Calculated properties

1. trigonal Mg<sub>2</sub>Ga<sub>2</sub>TeS<sub>4</sub> (P-3m1): r2SCAN+rVV10 (remark: without scattering by electrons; metallic, and in good metals electrons carry most of the heat; the lattice part leaves out scattering by electrons, so may be too high) lattice thermal conductivity κ<sub>a</sub> at 300 K from r2SCAN BTE calculations 8.10 W m-1 K-1, component of the lattice thermal conductivity tensor along b at 300 K (DFT-r2SCAN, BTE) 8.10 W m-1 K-1, c-axis phonon thermal conductivity κ<sub>ph</sub> at T = 300 K (Boltzmann transport equation, r²SCAN meta-GGA) 1.10 W m-1 K-1, κ<sub>L</sub> (avg., isotopically pure, 300 K, r2SCAN-BTE) 5.87 W m-1 K-1, largest principal value of the lattice thermal conductivity tensor at 300 K from r²SCAN with van der Waals interactions 8.1 W m-1 K-1
2. monoclinic Mg<sub>2</sub>HgTe<sub>3</sub> (Cc): r2SCAN+rVV10 lattice thermal conductivity κ<sub>a</sub> at 300 K from r2SCAN BTE calculations 1.25 W m-1 K-1, component of the lattice thermal conductivity tensor along b at 300 K (DFT-r2SCAN, BTE) 1.05 W m-1 K-1, c-axis phonon thermal conductivity κ<sub>ph</sub> at T = 300 K (Boltzmann transport equation, r²SCAN meta-GGA) 1.27 W m-1 K-1, cutoff MFP giving half of the total lattice thermal conductivity at 300 K by the BTE with the r2SCAN meta-GGA 77.5 nm, κ<sub>L</sub> (avg., isotopically pure, 300 K, r2SCAN-BTE) 1.20 W m-1 K-1, Γ<sub>4ph</sub>/Γ<sub>total</sub> of heat-carrying phonons at 300 K (r2SCAN, BTE) 25.0 %
3. pyrochlore lutetium stannate: r²SCAN lattice thermal conductivity κ<sub>a</sub> at 300 K from r2SCAN BTE calculations 2.43 W m-1 K-1, component of the lattice thermal conductivity tensor along b at 300 K (DFT-r2SCAN, BTE) 2.43 W m-1 K-1, c-axis phonon thermal conductivity κ<sub>ph</sub> at T = 300 K (Boltzmann transport equation, r²SCAN meta-GGA) 2.43 W m-1 K-1, cutoff MFP giving half of the total lattice thermal conductivity at 300 K by the BTE with the r2SCAN meta-GGA 24.2 nm, κ<sub>L</sub> (avg., isotopically pure, 300 K, r2SCAN-BTE) 2.44 W m-1 K-1, Γ<sub>4ph</sub>/Γ<sub>total</sub> of heat-carrying phonons at 300 K (r2SCAN, BTE) 17.0 %
4. Bi2AlCs3 (#14): r2SCAN+rVV10 lattice thermal conductivity κ<sub>a</sub> at 300 K from r2SCAN BTE calculations 0.19 W m-1 K-1, component of the lattice thermal conductivity tensor along b at 300 K (DFT-r2SCAN, BTE) 0.16 W m-1 K-1, c-axis phonon thermal conductivity κ<sub>ph</sub> at T = 300 K (Boltzmann transport equation, r²SCAN meta-GGA) 0.16 W m-1 K-1, cutoff MFP giving half of the total lattice thermal conductivity at 300 K by the BTE with the r2SCAN meta-GGA 7.0 nm, κ<sub>L</sub> (avg., isotopically pure, 300 K, r2SCAN-BTE) 0.17 W m-1 K-1, Γ<sub>4ph</sub>/Γ<sub>total</sub> of heat-carrying phonons at 300 K (r2SCAN, BTE) 15.9 %
5. tetragonal AgInGeSe<sub>4</sub> (I-4): r2SCAN+rVV10 lattice thermal conductivity κ<sub>a</sub> at 300 K from r2SCAN BTE calculations 2.35 W m-1 K-1, component of the lattice thermal conductivity tensor along b at 300 K (DFT-r2SCAN, BTE) 2.35 W m-1 K-1, c-axis phonon thermal conductivity κ<sub>ph</sub> at T = 300 K (Boltzmann transport equation, r²SCAN meta-GGA) 2.14 W m-1 K-1, cutoff MFP giving half of the total lattice thermal conductivity at 300 K by the BTE with the r2SCAN meta-GGA 79.9 nm, κ<sub>L</sub> (avg., isotopically pure, 300 K, r2SCAN-BTE) 2.30 W m-1 K-1, Γ<sub>4ph</sub>/Γ<sub>total</sub> of heat-carrying phonons at 300 K (r2SCAN, BTE) 14.9 %
6. orthorhombic antiperovskite Ca<sub>3</sub>SiO (Pnma): r²SCAN lattice thermal conductivity κ<sub>a</sub> at 300 K from r2SCAN BTE calculations 3.35 W m-1 K-1, component of the lattice thermal conductivity tensor along b at 300 K (DFT-r2SCAN, BTE) 3.42 W m-1 K-1, c-axis phonon thermal conductivity κ<sub>ph</sub> at T = 300 K (Boltzmann transport equation, r²SCAN meta-GGA) 3.62 W m-1 K-1, cutoff MFP giving half of the total lattice thermal conductivity at 300 K by the BTE with the r2SCAN meta-GGA 4.8 nm, κ<sub>L</sub> (avg., isotopically pure, 300 K, r2SCAN-BTE) 3.52 W m-1 K-1, Γ<sub>4ph</sub>/Γ<sub>total</sub> of heat-carrying phonons at 300 K (r2SCAN, BTE) 16.2 %
7. orthorhombic CuAlSeS (I2<sub>1</sub>2<sub>1</sub>2<sub>1</sub>): r²SCAN lattice thermal conductivity κ<sub>a</sub> at 300 K from r2SCAN BTE calculations 5.26 W m-1 K-1, component of the lattice thermal conductivity tensor along b at 300 K (DFT-r2SCAN, BTE) 5.03 W m-1 K-1, c-axis phonon thermal conductivity κ<sub>ph</sub> at T = 300 K (Boltzmann transport equation, r²SCAN meta-GGA) 5.18 W m-1 K-1, cutoff MFP giving half of the total lattice thermal conductivity at 300 K by the BTE with the r2SCAN meta-GGA 145.2 nm, κ<sub>L</sub> (avg., isotopically pure, 300 K, r2SCAN-BTE) 5.19 W m-1 K-1, Γ<sub>4ph</sub>/Γ<sub>total</sub> of heat-carrying phonons at 300 K (r2SCAN, BTE) 12.9 %
8. NdNbO4 (C2/c): r²SCAN lattice thermal conductivity κ<sub>a</sub> at 300 K from r2SCAN BTE calculations 3.67 W m-1 K-1, component of the lattice thermal conductivity tensor along b at 300 K (DFT-r2SCAN, BTE) 3.03 W m-1 K-1, c-axis phonon thermal conductivity κ<sub>ph</sub> at T = 300 K (Boltzmann transport equation, r²SCAN meta-GGA) 4.23 W m-1 K-1, cutoff MFP giving half of the total lattice thermal conductivity at 300 K by the BTE with the r2SCAN meta-GGA 10.8 nm, κ<sub>L</sub> (avg., isotopically pure, 300 K, r2SCAN-BTE) 3.65 W m-1 K-1, Γ<sub>4ph</sub>/Γ<sub>total</sub> of heat-carrying phonons at 300 K (r2SCAN, BTE) 16.1 %
9. tetragonal Cu<sub>4</sub>CdZnSn<sub>2</sub>S<sub>8</sub> (P-42m): r²SCAN lattice thermal conductivity κ<sub>a</sub> at 300 K from r2SCAN BTE calculations 7.42 W m-1 K-1, component of the lattice thermal conductivity tensor along b at 300 K (DFT-r2SCAN, BTE) 7.42 W m-1 K-1, c-axis phonon thermal conductivity κ<sub>ph</sub> at T = 300 K (Boltzmann transport equation, r²SCAN meta-GGA) 5.97 W m-1 K-1, cutoff MFP giving half of the total lattice thermal conductivity at 300 K by the BTE with the r2SCAN meta-GGA 177.0 nm, κ<sub>L</sub> (avg., isotopically pure, 300 K, r2SCAN-BTE) 7.04 W m-1 K-1, Γ<sub>4ph</sub>/Γ<sub>total</sub> of heat-carrying phonons at 300 K (r2SCAN, BTE) 18.9 %
10. hexagonal Gd<sub>6</sub>NiTe<sub>2</sub> (P-62m): r²SCAN (remark: without scattering by electrons or spins; metallic, and in good metals electrons carry most of the heat; the lattice part leaves out scattering by electrons, so may be too high) lattice thermal conductivity κ<sub>a</sub> at 300 K from r2SCAN BTE calculations 2.02 W m-1 K-1, component of the lattice thermal conductivity tensor along b at 300 K (DFT-r2SCAN, BTE) 2.02 W m-1 K-1, c-axis phonon thermal conductivity κ<sub>ph</sub> at T = 300 K (Boltzmann transport equation, r²SCAN meta-GGA) 2.88 W m-1 K-1, κ<sub>L</sub> (avg., isotopically pure, 300 K, r2SCAN-BTE) 2.34 W m-1 K-1, phonon thermal conductivity κ<sub>ph</sub> in the direction where it is highest, from the Boltzmann equation with r2SCAN at 300 K 2.88 W m-1 K-1
11. Ga2S3 (R-3c): r²SCAN lattice thermal conductivity κ<sub>a</sub> at 300 K from r2SCAN BTE calculations 2.40 W m-1 K-1, component of the lattice thermal conductivity tensor along b at 300 K (DFT-r2SCAN, BTE) 2.40 W m-1 K-1, c-axis phonon thermal conductivity κ<sub>ph</sub> at T = 300 K (Boltzmann transport equation, r²SCAN meta-GGA) 3.90 W m-1 K-1, cutoff MFP giving half of the total lattice thermal conductivity at 300 K by the BTE with the r2SCAN meta-GGA 22.8 nm, κ<sub>L</sub> (avg., isotopically pure, 300 K, r2SCAN-BTE) 2.91 W m-1 K-1, Γ<sub>4ph</sub>/Γ<sub>total</sub> of heat-carrying phonons at 300 K (r2SCAN, BTE) 9.6 %
12. SmBiTe3 (R3m): r2SCAN+D4 lattice thermal conductivity κ<sub>a</sub> at 300 K from r2SCAN BTE calculations 2.49 W m-1 K-1, component of the lattice thermal conductivity tensor along b at 300 K (DFT-r2SCAN, BTE) 2.49 W m-1 K-1, c-axis phonon thermal conductivity κ<sub>ph</sub> at T = 300 K (Boltzmann transport equation, r²SCAN meta-GGA) 0.68 W m-1 K-1, Γ<sub>4ph</sub>/Γ<sub>total</sub> of heat-carrying phonons at 300 K (r2SCAN, BTE) 7.2 %, cutoff MFP giving half of the total lattice thermal conductivity at 300 K by the BTE with the r2SCAN meta-GGA 37.8 nm, κ<sub>L</sub> (avg., isotopically pure, 300 K, r2SCAN-BTE) 1.90 W m-1 K-1
13. NiAs-type magnesium polonide: r2SCAN+rVV10 lattice thermal conductivity κ<sub>a</sub> at 300 K from r2SCAN BTE calculations 1.83 W m-1 K-1, component of the lattice thermal conductivity tensor along b at 300 K (DFT-r2SCAN, BTE) 1.83 W m-1 K-1, c-axis phonon thermal conductivity κ<sub>ph</sub> at T = 300 K (Boltzmann transport equation, r²SCAN meta-GGA) 2.86 W m-1 K-1, cutoff MFP giving half of the total lattice thermal conductivity at 300 K by the BTE with the r2SCAN meta-GGA 13.4 nm, κ<sub>L</sub> (avg., isotopically pure, 300 K, r2SCAN-BTE) 2.18 W m-1 K-1, Γ<sub>4ph</sub>/Γ<sub>total</sub> of heat-carrying phonons at 300 K (r2SCAN, BTE) 14.3 %
14. monoclinic LaLu<sub>3</sub>S<sub>6</sub> (P2<sub>1</sub>/m): r²SCAN lattice thermal conductivity κ<sub>a</sub> at 300 K from r2SCAN BTE calculations 2.45 W m-1 K-1, component of the lattice thermal conductivity tensor along b at 300 K (DFT-r2SCAN, BTE) 4.34 W m-1 K-1, c-axis phonon thermal conductivity κ<sub>ph</sub> at T = 300 K (Boltzmann transport equation, r²SCAN meta-GGA) 3.33 W m-1 K-1, cutoff MFP giving half of the total lattice thermal conductivity at 300 K by the BTE with the r2SCAN meta-GGA 38.3 nm, κ<sub>L</sub> (avg., isotopically pure, 300 K, r2SCAN-BTE) 3.41 W m-1 K-1, Γ<sub>4ph</sub>/Γ<sub>total</sub> of heat-carrying phonons at 300 K (r2SCAN, BTE) 4.5 %
15. tetragonal Na<sub>4</sub>NpO<sub>5</sub> (I4/m): r2SCAN+rVV10 (remark: without scattering by spins) lattice thermal conductivity κ<sub>a</sub> at 300 K from r2SCAN BTE calculations 5.58 W m-1 K-1, component of the lattice thermal conductivity tensor along b at 300 K (DFT-r2SCAN, BTE) 5.58 W m-1 K-1, c-axis phonon thermal conductivity κ<sub>ph</sub> at T = 300 K (Boltzmann transport equation, r²SCAN meta-GGA) 8.81 W m-1 K-1, κ<sub>L</sub> (avg., isotopically pure, 300 K, r2SCAN-BTE) 6.66 W m-1 K-1, phonon thermal conductivity κ<sub>ph</sub> in the direction where it is highest, from the Boltzmann equation with r2SCAN at 300 K 8.81 W m-1 K-1
16. tetragonal RbInTe<sub>2</sub> (I4/mcm): r2SCAN+rVV10 lattice thermal conductivity κ<sub>a</sub> at 300 K from r2SCAN BTE calculations 1.01 W m-1 K-1, component of the lattice thermal conductivity tensor along b at 300 K (DFT-r2SCAN, BTE) 1.01 W m-1 K-1, c-axis phonon thermal conductivity κ<sub>ph</sub> at T = 300 K (Boltzmann transport equation, r²SCAN meta-GGA) 2.37 W m-1 K-1, cutoff MFP giving half of the total lattice thermal conductivity at 300 K by the BTE with the r2SCAN meta-GGA 15.8 nm, κ<sub>L</sub> (avg., isotopically pure, 300 K, r2SCAN-BTE) 1.47 W m-1 K-1, Γ<sub>4ph</sub>/Γ<sub>total</sub> of heat-carrying phonons at 300 K (r2SCAN, BTE) 12.9 %
17. chalcopyrite silver aluminum telluride: r2SCAN+rVV10 lattice thermal conductivity κ<sub>a</sub> at 300 K from r2SCAN BTE calculations 1.53 W m-1 K-1, component of the lattice thermal conductivity tensor along b at 300 K (DFT-r2SCAN, BTE) 1.53 W m-1 K-1, c-axis phonon thermal conductivity κ<sub>ph</sub> at T = 300 K (Boltzmann transport equation, r²SCAN meta-GGA) 1.42 W m-1 K-1, cutoff MFP giving half of the total lattice thermal conductivity at 300 K by the BTE with the r2SCAN meta-GGA 43.8 nm, κ<sub>L</sub> (avg., isotopically pure, 300 K, r2SCAN-BTE) 1.50 W m-1 K-1, Γ<sub>4ph</sub>/Γ<sub>total</sub> of heat-carrying phonons at 300 K (r2SCAN, BTE) 26.7 %
18. NiAs-type magnesium telluride (P6<sub>3</sub>/mmc): r2SCAN+rVV10 lattice thermal conductivity κ<sub>a</sub> at 300 K from r2SCAN BTE calculations 2.52 W m-1 K-1, component of the lattice thermal conductivity tensor along b at 300 K (DFT-r2SCAN, BTE) 2.52 W m-1 K-1, c-axis phonon thermal conductivity κ<sub>ph</sub> at T = 300 K (Boltzmann transport equation, r²SCAN meta-GGA) 3.75 W m-1 K-1, cutoff MFP giving half of the total lattice thermal conductivity at 300 K by the BTE with the r2SCAN meta-GGA 14.0 nm, κ<sub>L</sub> (avg., isotopically pure, 300 K, r2SCAN-BTE) 2.97 W m-1 K-1, Γ<sub>4ph</sub>/Γ<sub>total</sub> of heat-carrying phonons at 300 K (r2SCAN, BTE) 8.1 %
19. orthorhombic Y<sub>3</sub>GaO<sub>6</sub> (Cmc2<sub>1</sub>): r²SCAN lattice thermal conductivity κ<sub>a</sub> at 300 K from r2SCAN BTE calculations 5.59 W m-1 K-1, component of the lattice thermal conductivity tensor along b at 300 K (DFT-r2SCAN, BTE) 4.37 W m-1 K-1, c-axis phonon thermal conductivity κ<sub>ph</sub> at T = 300 K (Boltzmann transport equation, r²SCAN meta-GGA) 7.23 W m-1 K-1, cutoff MFP giving half of the total lattice thermal conductivity at 300 K by the BTE with the r2SCAN meta-GGA 50.9 nm, κ<sub>L</sub> (avg., isotopically pure, 300 K, r2SCAN-BTE) 5.74 W m-1 K-1, Γ<sub>4ph</sub>/Γ<sub>total</sub> of heat-carrying phonons at 300 K (r2SCAN, BTE) 4.5 %
20. monoclinic Na<sub>5</sub>UO<sub>5</sub> (C2/m): r²SCAN (remark: without scattering by spins) lattice thermal conductivity κ<sub>a</sub> at 300 K from r2SCAN BTE calculations 5.57 W m-1 K-1, component of the lattice thermal conductivity tensor along b at 300 K (DFT-r2SCAN, BTE) 6.52 W m-1 K-1, c-axis phonon thermal conductivity κ<sub>ph</sub> at T = 300 K (Boltzmann transport equation, r²SCAN meta-GGA) 4.77 W m-1 K-1, κ<sub>L</sub> (avg., isotopically pure, 300 K, r2SCAN-BTE) 5.51 W m-1 K-1, phonon thermal conductivity κ<sub>ph</sub> in the direction where it is highest, from the Boltzmann equation with r2SCAN at 300 K 6.52 W m-1 K-1
21. NaCdSbS3 (C2/c): r²SCAN lattice thermal conductivity κ<sub>a</sub> at 300 K from r2SCAN BTE calculations 1.15 W m-1 K-1, component of the lattice thermal conductivity tensor along b at 300 K (DFT-r2SCAN, BTE) 0.97 W m-1 K-1, c-axis phonon thermal conductivity κ<sub>ph</sub> at T = 300 K (Boltzmann transport equation, r²SCAN meta-GGA) 0.78 W m-1 K-1, cutoff MFP giving half of the total lattice thermal conductivity at 300 K by the BTE with the r2SCAN meta-GGA 19.6 nm, κ<sub>L</sub> (avg., isotopically pure, 300 K, r2SCAN-BTE) 0.97 W m-1 K-1, Γ<sub>4ph</sub>/Γ<sub>total</sub> of heat-carrying phonons at 300 K (r2SCAN, BTE) 15.9 %
22. tetragonal MgCo<sub>2</sub>O<sub>4</sub> (magnesium cobaltite) (P4<sub>1</sub>22): r²SCAN (remark: without scattering by spins) lattice thermal conductivity κ<sub>a</sub> at 300 K from r2SCAN BTE calculations 31.25 W m-1 K-1, component of the lattice thermal conductivity tensor along b at 300 K (DFT-r2SCAN, BTE) 31.25 W m-1 K-1, c-axis phonon thermal conductivity κ<sub>ph</sub> at T = 300 K (Boltzmann transport equation, r²SCAN meta-GGA) 34.58 W m-1 K-1, κ<sub>L</sub> (avg., isotopically pure, 300 K, r2SCAN-BTE) 32.57 W m-1 K-1, phonon thermal conductivity κ<sub>ph</sub> in the direction where it is highest, from the Boltzmann equation with r2SCAN at 300 K 34.58 W m-1 K-1
23. orthorhombic CsDySb<sub>2</sub>Te<sub>5</sub> (Pnma): r2SCAN+rVV10 lattice thermal conductivity κ<sub>a</sub> at 300 K from r2SCAN BTE calculations 0.46 W m-1 K-1, component of the lattice thermal conductivity tensor along b at 300 K (DFT-r2SCAN, BTE) 0.95 W m-1 K-1, c-axis phonon thermal conductivity κ<sub>ph</sub> at T = 300 K (Boltzmann transport equation, r²SCAN meta-GGA) 0.35 W m-1 K-1, cutoff MFP giving half of the total lattice thermal conductivity at 300 K by the BTE with the r2SCAN meta-GGA 17.2 nm, κ<sub>L</sub> (avg., isotopically pure, 300 K, r2SCAN-BTE) 0.59 W m-1 K-1, phonon thermal conductivity κ<sub>ph</sub> in the direction where it is highest, from the Boltzmann equation with r2SCAN at 300 K 0.95 W m-1 K-1
24. HgZn2Te3 (Cc): r²SCAN lattice thermal conductivity κ<sub>a</sub> at 300 K from r2SCAN BTE calculations 1.90 W m-1 K-1, component of the lattice thermal conductivity tensor along b at 300 K (DFT-r2SCAN, BTE) 1.46 W m-1 K-1, c-axis phonon thermal conductivity κ<sub>ph</sub> at T = 300 K (Boltzmann transport equation, r²SCAN meta-GGA) 1.84 W m-1 K-1, cutoff MFP giving half of the total lattice thermal conductivity at 300 K by the BTE with the r2SCAN meta-GGA 109.9 nm, κ<sub>L</sub> (avg., isotopically pure, 300 K, r2SCAN-BTE) 1.75 W m-1 K-1, Γ<sub>4ph</sub>/Γ<sub>total</sub> of heat-carrying phonons at 300 K (r2SCAN, BTE) 21.9 %